crystal & symmetry & case & method & average isomer shift relative to the SmPd3 source [mm/s] \\
\hline
GdWO4Br & P-1 & 155Gd Mössbauer spectroscopy & r2SCAN & 0.58 \\
LaGd3V4O16 & C222 & 155Gd Mössbauer spectroscopy & r2SCAN & 0.61 \\